r2SCAN meta-GGA predicts that TiRh2Zn (P4/mmm) has a cell volume (4 atoms) of 55.76 Å³ and a volume per atom of 13.94 Å³.
OFR2 predicts that Lu2YAlO6 (R-3) has a cell volume (hexagonal axes) of 365.5 Å³ and a number of atoms in the cell of 30.
r2SCAN meta-GGA gives ScAu (P4/nmm) a cell volume (Z = 2) of 81.78 Å³ and a volume per atom of 20.44 Å³.
SevenNet-0 (machine-learned potential) gives Sc2Ni2Sn (P4/mbm) a cell volume of 171.5 Å³ and a number of formula units Z of 2.
r²SCAN+rVV10 predicts that ZrNbTiN3 (P-3m1) has a cell volume (12 atoms) of 129.3 Å³.
HSE06 hybrid DFT gives TlVF8 (Amm2) a cell volume of 273.1 Å³, a number of formula units Z of 2 and a volume per atom of 13.65 Å³.
r2SCAN meta-GGA predicts that V2AlZn5 (C222) has a cell volume (Z = 2) of 233.3 Å³ and a volume per atom of 14.58 Å³.
r2SCAN meta-GGA predicts that Y2CSe (R-3m) has a cell volume (hexagonal axes) of 242.5 Å³, a number of formula units Z of 3 and a volume per atom of 20.21 Å³.
r2SCAN meta-GGA predicts that orthorhombic MnAl6 has a cell volume (28 atoms) of 425.0 Å³.
r²SCAN+D4 predicts that Sc2Co (I4/mcm) has a cell volume of 222.5 Å³ and a number of formula units Z of 4.
PBE+D3(BJ) gives RbLaAsCl (R3m) a cell volume (hexagonal axes) of 401.3 Å³ and a number of atoms in the cell of 12.
HSE06 hybrid DFT gives scandium(III) telluride (I4_1md) a cell volume of 865.2 Å³, a number of formula units Z of 4 and a volume per atom of 43.26 Å³.
r2SCAN meta-GGA predicts that ordered Mg0.5Zn0.5S0.5Se0.5 (P-4m2) has a cell volume (8 atoms) of 181.9 Å³.
DFT (PBEsol) gives Ca2Fe2Cu (Immm) (remark: not the ground state) a cell volume of 191.2 Å³ and a number of formula units Z of 2.
DFT (PBEsol) gives Mg3Cd (Pm-3m) a cell volume of 85.37 Å³ and a number of formula units Z of 1.
rigid-ion Morse (force field) predicts that Sr3Mg2CoO6 (C2) has a cell volume of 377.2 Å³, a number of atoms in the cell of 24 and a volume per atom of 15.72 Å³.
MACE-MPA-0 (machine-learned potential) gives GeSiS3O (P1) a cell volume (Z = 1) of 134.1 Å³.
r2SCAN meta-GGA predicts that SrMg15O16 (Im-3m) has a cell volume (Z = 2) of 630.4 Å³.
DFT (PBE) predicts that SrCaHfAlO6 (F-43m) has a cell volume (40 atoms) of 494.6 Å³ and a volume per atom of 12.36 Å³.
PET-OMat-S (machine-learned potential) gives PtCo3B2 (Fmm2) a cell volume (Z = 4) of 232.0 Å³.
rev-vdW-DF2 gives bismuth selenide (C2/m) a cell volume of 566.6 Å³ and a number of atoms in the cell of 20.
r²SCAN+rVV10 gives MoSb2Se (P2_1/c) a cell volume (32 atoms) of 793.6 Å³.
r²SCAN+rVV10 gives CsAgBaCl4 (P2_1/m) a cell volume (14 atoms) of 440.2 Å³.
DFT (PBEsol) predicts that Hf6N2Po (C2221) has a cell volume (Z = 4) of 634.3 Å³.